GGA-PBEsol predicts that Al2TeSe4 (I4/m) (-2% uniaxial strain along [110]) has a lowest optical-branch frequency at the BZ center (negative for an imaginary mode) of 92.62 cm^-1, an orientationally averaged electronic relative permittivity εr,∞ of 9.829 and a static refractive index n(0) averaged over directions of 3.135.
PET-OMat-S (machine-learned potential) gives FePdSe₄ (P2₁/c) a lowest optical-branch frequency at the BZ center (negative for an imaginary mode) of 88.82 cm^-1.
MACE-MPA-0 (machine-learned potential) gives AsLi₃Se₄ (P4̄3m) a lowest optical-branch frequency at the BZ center (negative for an imaginary mode) of 64.95 cm^-1.
GGA-PBEsol predicts that LaZnSi3 (I-4m2) has a lowest optical-branch frequency at the BZ center (negative for an imaginary mode) of 93.36 cm^-1.
GGA-PBEsol predicts that GeSe₂ (Pa3̄) has a lowest optical-branch frequency at the BZ center (negative for an imaginary mode) of 24.16 cm^-1.
r²SCAN predicts that FeNi4 (Immm) (+3% biaxial strain in the (100) plane, other dimensions held) has a lowest optical-branch frequency at the BZ center (negative for an imaginary mode) of 113.9 cm^-1.
MACE-MPA-0 (machine-learned potential) predicts that Ta5Mn2 (C2/m) has a lowest optical-branch frequency at the BZ center (negative for an imaginary mode) of 89.42 cm^-1.
HSE gives HfAu5 (P-62m) a lowest optical-branch frequency at the BZ center (negative for an imaginary mode) of 53.71 cm^-1.
GGA-PBEsol gives As₂Mg₂Zn (P3m1) a lowest optical-branch frequency at the BZ center (negative for an imaginary mode) of 92.73 cm^-1, an orientation-averaged phonon thermal conductivity at 300 K of 1.986 W m-1 K-1, a lattice thermal conductivity perpendicular to the c axis at 300 K of 2.234 W m-1 K-1 and a lattice thermal conductivity (κxx + κyy + κzz)/3 at 300 K with one isotope per element of 2.005 W m-1 K-1.
rVV10 predicts that orthorhombic Sb2Se3 (Pnma) has a lowest optical-branch frequency at the BZ center (negative for an imaginary mode) of 12.29 cm^-1.
r²SCAN predicts that CoNbNiSi₂ (I4̄m2) has a lowest optical-branch frequency at the BZ center (negative for an imaginary mode) of 151.9 cm^-1.
r²SCAN gives Au₃FrS₂ (P3̄m1) a lowest optical-branch frequency at the BZ center (negative for an imaginary mode) of 35.08 cm^-1, an orientationally averaged electronic relative permittivity εr,∞ of 4.944, a static refractive index n(0) averaged over directions of 2.224 and a refractive index difference ne − no of -0.424.
PET-OMat-S (machine-learned potential) gives ordered W₁.₅Mo₁.₅Al (P4̄m2) a lowest optical-branch frequency at the BZ center (negative for an imaginary mode) of 59.94 cm^-1.
PET-OMAD-S (machine-learned potential) predicts that Al₂CaCu₄ (I4/mmm) has a lowest optical-branch frequency at the BZ center (negative for an imaginary mode) of 94.16 cm^-1.
HSE12 gives O₃Rb (P2₁) (remark: doubtful: it relaxed to a cell whose proportions differ from the given one's by over 8%) a lowest optical-branch frequency at the BZ center (negative for an imaginary mode) of -934.1 cm^-1.
GGA-PBEsol predicts that CdSnTeO6 (P312) has a lowest optical-branch frequency at the BZ center (negative for an imaginary mode) of 104.1 cm^-1, an orientationally averaged electronic relative permittivity εr,∞ of 4.350 and a static refractive index n(0) averaged over directions of 2.086.
GGA-PBEsol gives Co₃Ge₂Sn (P6/mmm) a lowest optical-branch frequency at the BZ center (negative for an imaginary mode) of 93.45 cm^-1.
PET-MAD-S 1.6 (machine-learned potential) predicts that Au₂PtZn₃ (P4/mmm) has a lowest optical-branch frequency at the BZ center (negative for an imaginary mode) of 44.47 cm^-1.
r²SCAN predicts that Ca2ZnTe3 (P-3m1) has a lowest optical-branch frequency at the BZ center (negative for an imaginary mode) of 22.53 cm^-1, an orientationally averaged electronic relative permittivity εr,∞ of 7.790 and a static refractive index n(0) averaged over directions of 2.791.
Stillinger-Weber (force field) gives Cd4S3Te (P-4m2) a lowest optical-branch frequency at the BZ center (negative for an imaginary mode) of 66.68 cm^-1.
GGA-PBEsol predicts that ordered Ga₀.₅Al₀.₅N (Pmmn) (+1.5% shear strain between [010] and [001]) has a lowest optical-branch frequency at the BZ center (negative for an imaginary mode) of 151.6 cm^-1, an orientation-averaged phonon thermal conductivity at 300 K of 16.12 W m-1 K-1 and a lattice thermal conductivity (κxx + κyy + κzz)/3 at 300 K with one isotope per element of 16.21 W m-1 K-1.
DFT-LDA predicts that Cu₂Sr (P6/mmm) (on the lattice of SrZn2) has a lowest optical-branch frequency at the BZ center (negative for an imaginary mode) of 120.2 cm^-1.
SevenNet-0 (machine-learned potential) predicts that KNaHfF6 (P312) has a lowest optical-branch frequency at the BZ center (negative for an imaginary mode) of 66.46 cm^-1.
PET-OMAD-S (machine-learned potential) gives CoIrNb (P6₃/mmc) (at 8 GPa) a lowest optical-branch frequency at the BZ center (negative for an imaginary mode) of 117.8 cm^-1.
GGA-PBEsol predicts that AsBiLa₃Sb (C2/c) has a lowest optical-branch frequency at the BZ center (negative for an imaginary mode) of 62.37 cm^-1.
Stillinger-Weber (force field) predicts that Cd₄SSeTe₂ (I4̄2m) has a lowest optical-branch frequency at the BZ center (negative for an imaginary mode) of 90.30 cm^-1.
PET-OMat-S (machine-learned potential) predicts that Sc2SiTe (R-3m) (+1% biaxial strain in the (10-10) plane) has a lowest optical-branch frequency at the BZ center (negative for an imaginary mode) of 126.9 cm^-1.
r²SCAN predicts that HfV2C2 (R-3m) has a lowest optical-branch frequency at the BZ center (negative for an imaginary mode) of 141.6 cm^-1.
SevenNet-l3i5 (machine-learned potential) gives Fe₂PdPt (P4/mmm) (+2.4% biaxial strain in the (001) plane) a lowest optical-branch frequency at the BZ center (negative for an imaginary mode) of -70.19 cm^-1.
HSEsol predicts that CuIn₅Y (P4/mmm) has a lowest optical-branch frequency at the BZ center (negative for an imaginary mode) of 66.16 cm^-1.
HSE gives Ag₂CdSe₃SiTe (Cm) (+3% biaxial strain in the (100) plane) a lowest optical-branch frequency at the BZ center (negative for an imaginary mode) of 31.14 cm^-1.
GGA-PBEsol gives Be2Sn2P3As (C2) (+2.4% biaxial strain in the (001) plane, other dimensions held) a lowest optical-branch frequency at the BZ center (negative for an imaginary mode) of 93.57 cm^-1.